Calculated properties

Calculations on HfTiMoO6 (P4_2nm) with r2SCAN+U yield an absolute value of the nuclear quadrupole coupling constant of titanium of 14.9 MHz, a highest Ti NQR frequency of 3.15 MHz, a molybdenum electric field gradient (Vzz) of -16.7 ×10²¹ V/m², an EFG asymmetry (Mo) of 0.59, an absolute value of the nuclear quadrupole coupling constant of molybdenum of 8.86 MHz and a highest Mo NQR frequency of 2.51 MHz.